[LDA] La2SnH (P4/nmm): unit cell volume (8 atoms) = 193.3 Å³, volume per atom = 24.16 Å³
[r²SCAN] BaSiB2O6 (Cc): unit cell volume = 421.6 Å³, number of atoms in the cell = 40
[PBE+D3(BJ)] trigonal Nb1 Re1 S2 Se2 (P3m1): unit cell volume (6 atoms) = 113.8 Å³
[r²SCAN] hexagonal Ba5 Ca1 Mg3 (P63/mcm): unit cell volume = 839.2 Å³, number of formula units Z = 2
[r²SCAN] rhombohedral Co2 Ga1 La2 (R-3m): unit cell volume (hexagonal axes, Z = 3) = 383.7 Å³
[r²SCAN+U] monoclinic Be1 Fe2 O4 (C2): unit cell volume = 305.5 Å³, number of atoms in the cell = 28, volume per atom = 10.91 Å³
[PET-OMAD-S (machine-learned potential)] monoclinic Hg2 Pb3 S8 Sn3 (Cm): unit cell volume (Z = 2) = 753.6 Å³
[GGA-PBEsol] antifluorite Li2Te: unit cell volume = 267.6 Å³, number of formula units Z = 4
[r²SCAN] triclinic Mo1 Na4 Se5 (P-1): unit cell volume (20 atoms) = 582.6 Å³
[r²SCAN] rhombohedral C2 Hf1 Mo1 (R-3m): unit cell volume (hexagonal axes, Z = 3) = 135.2 Å³
[r²SCAN] monoclinic Ba2 Bi2 O5 (P21/c): unit cell volume (18 atoms) = 339.4 Å³, volume per atom = 18.86 Å³
[r²SCAN+D4] monoclinic Cl1 H4 O1 P1 (Cm): unit cell volume = 185.1 Å³, number of atoms in the cell = 14
[r²SCAN] orthorhombic As2 Ga3 Ni6 Si1 (Pmn21): unit cell volume = 313.9 Å³, number of atoms in the cell = 24
[MS-PBEl] tetragonal Cd1 Mg2 O5 Zn2 (I-4m2): unit cell volume = 260.4 Å³, number of atoms in the cell = 20
[HSE] orthorhombic Cs2 H2 Pd1 (Pnnm): unit cell volume (Z = 2) = 334.7 Å³, volume per atom = 33.47 Å³
[r²SCAN] tetragonal K1 Li2 S4 Sb1 (I-42m): unit cell volume = 384.0 Å³, number of formula units Z = 2, volume per atom = 24.00 Å³